DFT results

crystal, theory, E − E_initial [eV]
"Si: the Si(001) surface with 3 N and 2 O added, structure 12489c", PBEsol, 0.60
"HfO2: the (−111) surface of monoclinic HfO2 with 4 H added and 1 O removed, structure 6812c3", DFT-r2SCAN, -2.31
"InP: InP with 1 Be, 1 Mg and 2 H added, and 2 In removed, structure fbc613", DFT-r2SCAN, 0.10